First-principles data

Calculations on Si4Sn3Ge (P-43m) with r2SCAN meta-GGA yield a volume of the conventional unit cell of 205.5 Å³ and a number of atoms in the cell of 8.
With DFT (PBEsol), we obtain for BaLa2Pt3Sn3 (R32) a volume of the conventional unit cell (hexagonal axes, 27 atoms) of 683.1 Å³.
With DFT (PBEsol), we obtain for PtNiCu3 (P3m1) a volume of the conventional unit cell of 65.78 Å³ and a number of atoms in the cell of 5.
With PET-OMAD-S (machine-learned potential), we obtain for cubic Na2MoO4 a volume of the conventional unit cell of 755.1 Å³, a number of formula units Z of 8 and a volume per atom of 13.48 Å³.
With PET-OMat-S (machine-learned potential), we obtain for CrPt2Ga (P4/mmm) a volume of the conventional unit cell of 59.93 Å³, a number of formula units Z of 1 and a volume per atom of 14.98 Å³.
With DFT (PBE), we obtain for HfSnSi2O8 (P3) a volume of the conventional unit cell (Z = 1) of 243.7 Å³.
With r2SCAN meta-GGA, we obtain for Sc2Hf5N8 (I4/mmm) a volume of the conventional unit cell (Z = 2) of 363.3 Å³.
Calculations on InGa7Sb8 (P3m1) with DFT-LDA yield a volume of the conventional unit cell of 456.3 Å³ and a number of formula units Z of 1.
Calculations on ZrIr2Ga (I4/mmm) with SevenNet-l3i5 (machine-learned potential) yield a volume of the conventional unit cell of 128.4 Å³, a number of formula units Z of 2 and a volume per atom of 16.05 Å³.
Calculations on rocksalt SnSe with DFT (PBEsol) yield a volume of the conventional unit cell (8 atoms) of 209.9 Å³.
Calculations on TiW2NbO8 (Pmmm) with SevenNet-l3i5 (machine-learned potential) (remark: doubtful: it relaxed to a cell whose proportions differ from the given one's by over 8%) yield a volume of the conventional unit cell (Z = 1) of 144.1 Å³.
With r2SCAN+rVV10, we obtain for RaCd2As2 (I4/mmm) a volume of the conventional unit cell (10 atoms) of 270.0 Å³.
Calculations on HfTiN2O (I4mm) with r2SCAN meta-GGA yield a volume of the conventional unit cell of 156.5 Å³ and a number of formula units Z of 2.
With PET-OMat-S (machine-learned potential), we obtain for SnZrO3 (Pm-3m) a volume of the conventional unit cell (5 atoms) of 72.63 Å³.
Calculations on Ag2HgGeS2Se2 (Fmm2) with SevenNet-0 (machine-learned potential) yield a volume of the conventional unit cell (Z = 4) of 825.7 Å³.
With SevenNet-0 (machine-learned potential), we obtain for Ti2C (Fd-3m) a volume of the conventional unit cell of 643.7 Å³ and a number of formula units Z of 16.